Simulation summary

With r2SCAN with HSE06 band edges, we obtain for Cl$_\text{S}$ in AcSF in P4/nmm (in the growth environment that most promotes this defect) (remark: Its formation energy is below zero at every Fermi level, so either the crystal takes up this defect in bulk, or a competing phase that would limit it isn't listed) a formation energy in the +1 charge state with the Fermi level at the valence band maximum of -3.23 eV and a formation energy in the 0 charge state with the Fermi level at the valence band maximum of -0.34 eV.
With r2SCAN with HSE06 band edges, we obtain for Cl$_\text{O}$ in Ba(NO$_3$)Cl in Pnma (on the 8d position, fractional coordinates 0.07, 0.55, 0.35) (remark: further charges may be stable) a charge-state transition level (+/0) referenced to the VBM of 1.81 eV, a charge-state transition level (+/0) under the CBM of 3.09 eV, a charge-state transition level (0/-) referenced to the VBM of 2.60 eV and a charge-state transition level (0/-) under the CBM of 2.30 eV.